DFT results

- CdGa₄As₄S [R3m, no. 160]: r2SCAN + spin-orbit coupling valence-band spin-splitting energy 0.00 meV, SOC-induced conduction-band spin splitting 0.00 meV
- KBaTaO4 [I4mm]: r2SCAN + spin-orbit coupling valence-band spin-splitting energy 0.00 meV, SOC-induced conduction-band spin splitting 0.00 meV
- SnCl₄·3H₂O [P2₁/c, no. 14]: r2SCAN + spin-orbit coupling valence-band spin-splitting energy 0.00 meV, VB spin-splitting coefficient α 0.00 eV Å, SOC-induced conduction-band spin splitting 0.00 meV, conduction-band spin-splitting coefficient α 0.00 eV Å
- LiTa₃Rh₄Sb₄ [I4̄2m, no. 121]: r2SCAN + spin-orbit coupling valence-band spin-splitting energy 6 meV, VB spin-splitting coefficient α 0.19 eV Å, SOC-induced conduction-band spin splitting 0.00 meV, conduction-band spin-splitting coefficient α 0.09 eV Å
- C16H12N6Pd [P21/c]: r2SCAN + spin-orbit coupling valence-band spin-splitting energy 0.00 meV, VB spin-splitting coefficient α 0.00 eV Å, SOC-induced conduction-band spin splitting 0.00 meV, conduction-band spin-splitting coefficient α 0.00 eV Å
- Fr₂LuAgBr₆ [Fm3̄m, no. 225]: r2SCAN + spin-orbit coupling valence-band spin-splitting energy 0.00 meV, VB spin-splitting coefficient α 0.00 eV Å, SOC-induced conduction-band spin splitting 0.00 meV, conduction-band spin-splitting coefficient α 0.00 eV Å
- magnesium tetrahydroborate [F222, no. 22]: r2SCAN + spin-orbit coupling valence-band spin-splitting energy 0.00 meV, SOC-induced conduction-band spin splitting 0.00 meV
- CaZnP14 [Pnma]: r2SCAN + spin-orbit coupling valence-band spin-splitting energy 0.00 meV, VB spin-splitting coefficient α 0.00 eV Å, SOC-induced conduction-band spin splitting 0.00 meV, conduction-band spin-splitting coefficient α 0.00 eV Å
- Li₂PbHfF₈ [I4̄, no. 82]: r2SCAN + spin-orbit coupling valence-band spin-splitting energy 2 meV, SOC-induced conduction-band spin splitting 85 meV
- RhSbSe₄ [C2/m, no. 12]: r2SCAN + spin-orbit coupling valence-band spin-splitting energy 0.00 meV, VB spin-splitting coefficient α 0.00 eV Å, SOC-induced conduction-band spin splitting 0.00 meV, conduction-band spin-splitting coefficient α 0.00 eV Å
- Ca₂LaPaS₆ [R3, no. 146]: r2SCAN + spin-orbit coupling valence-band spin-splitting energy 30 meV, SOC-induced conduction-band spin splitting 37 meV, conduction-band spin-splitting coefficient α 0.15 eV Å
- C₂₀H₁₂N₂O₂ [P1̄, no. 2]: r2SCAN + spin-orbit coupling valence-band spin-splitting energy 0.00 meV, VB spin-splitting coefficient α 0.00 eV Å, SOC-induced conduction-band spin splitting 0.00 meV, conduction-band spin-splitting coefficient α 0.00 eV Å
- magnesium iodate [P2₁, no. 4]: r2SCAN + spin-orbit coupling valence-band spin-splitting energy 12 meV, SOC-induced conduction-band spin splitting 200 meV, conduction-band spin-splitting coefficient α 1.0 eV Å
- rubidium carnallite (RbMgCl₃·6H₂O): r2SCAN + spin-orbit coupling valence-band spin-splitting energy 0.00 meV, VB spin-splitting coefficient α 0.00 eV Å, SOC-induced conduction-band spin splitting 0.00 meV, conduction-band spin-splitting coefficient α 0.00 eV Å
- Hf₃O₃N₂ [Cmc2₁, no. 36]: r2SCAN + spin-orbit coupling valence-band spin-splitting energy 29 meV, SOC-induced conduction-band spin splitting 0.00 meV, conduction-band spin-splitting coefficient α 0.08 eV Å
- GePSe [Pnna]: r2SCAN + spin-orbit coupling valence-band spin-splitting energy 0.00 meV, VB spin-splitting coefficient α 0.00 eV Å, SOC-induced conduction-band spin splitting 0.00 meV, conduction-band spin-splitting coefficient α 0.00 eV Å